First-principles data

amorphous Ge28Te47S25
functional: DFT (r2SCAN)
remark: a learned potential made the glass
static dielectric constant: 15.122

amorphous Hf50Pb50 oxide
functional: DFT (r2SCAN)
remark: a learned potential made the glass
static dielectric constant: 22.132

amorphous Al₀.₆₁Ge₀.₃₄B₀.₀₅O₁.₆₇
functional: DFT (r2SCAN)
remark: a learned potential made the glass
static dielectric constant: 9.126

amorphous SiLaAlOxNy (Si:La:Al = 59:27:14, O:N = 82:18)
functional: DFT (r2SCAN)
remark: a learned potential made the glass
static dielectric constant: 10.545

amorphous Si95Ti5 oxide
functional: DFT (r2SCAN)
remark: a learned potential made the glass
static dielectric constant: 3.983

amorphous Si73Ti17B10 oxide
functional: DFT (r2SCAN)
remark: a learned potential made the glass
static dielectric constant: 5.086

amorphous Sn₀.₆₂Zn₀.₂₄Hf₀.₁₄O₁.₇₆
functional: DFT (r2SCAN)
remark: a learned potential made the glass
static dielectric constant: 16.862

amorphous Ge₀.₃₄Si₀.₂₃Se₀.₄₃
functional: DFT (r2SCAN)
remark: a learned potential made the glass
static dielectric constant: 14.002

amorphous Al₀.₂₅Pb₀.₁₆Si₀.₀₇Te₀.₅₂O₁.₇₁₅
functional: DFT (r2SCAN)
remark: a learned potential made the glass
static dielectric constant: 15.502

amorphous Hf₀.₄₉Zr₀.₃₅Si₀.₁₆O₂
functional: DFT (r2SCAN)
remark: a learned potential made the glass
static dielectric constant: 18.179

amorphous Sn₀.₃₄In₀.₃₁Zn₀.₃Hf₀.₀₅O₁.₅₄₅
functional: DFT (r2SCAN)
remark: a learned potential made the glass
static dielectric constant: 15.799

amorphous Si₀.₅₂B₀.₃₆Sr₀.₁₂O₁.₇
functional: DFT (r2SCAN)
remark: a learned potential made the glass
static dielectric constant: 5.119

amorphous Si₀.₅Te₀.₅O₂
functional: DFT (r2SCAN)
remark: a learned potential made the glass
static dielectric constant: 11.7

amorphous La₀.₃Si₀.₂₈Al₀.₂₇Mg₀.₁₅O₁.₅₆₅
functional: DFT (r2SCAN)
remark: a learned potential made the glass
static dielectric constant: 11.739

amorphous As₀.₂₂Sb₀.₃Te₀.₁₇Se₀.₃₁
functional: DFT (r2SCAN)
remark: a learned potential made the glass
static dielectric constant: 25.154

amorphous Sb40Se37Te23
functional: DFT (r2SCAN)
remark: a learned potential made the glass
static dielectric constant: 33.103

amorphous As₀.₀₅P₀.₁₅Se₀.₈
functional: DFT (r2SCAN)
remark: a learned potential made the glass
static dielectric constant: 10.1

amorphous Ag₀.₁₇As₀.₃₃S₀.₅
functional: DFT (r2SCAN)
remark: a learned potential made the glass
static dielectric constant: 15.634

amorphous Ge55Zr28Si17 oxide
functional: DFT (r2SCAN)
remark: a learned potential made the glass
static dielectric constant: 9.577

amorphous Al₀.₃₅La₀.₃₅Zr₀.₃O₁.₆₅
functional: DFT (r2SCAN)
remark: a learned potential made the glass
static dielectric constant: 18.248

amorphous La54Hf46 oxynitride with 33% N
functional: DFT (r2SCAN)
remark: a learned potential made the glass
static dielectric constant: 22.925

amorphous Si₀.₆₁Ge₀.₂₆Ba₀.₁₃O₁.₈₇
functional: DFT (r2SCAN)
remark: a learned potential made the glass
static dielectric constant: 6.346

amorphous Ta₀.₇₇La₀.₂₃O₂.₂₇
functional: DFT (r2SCAN)
remark: a learned potential made the glass
static dielectric constant: 20.337

amorphous In37Sn32Ga31 oxide
functional: DFT (r2SCAN)
remark: a learned potential made the glass
static dielectric constant: 15.488

amorphous B50Al36Ca14 oxynitride with 50% N
functional: DFT (r2SCAN)
remark: a learned potential made the glass
static dielectric constant: 7.80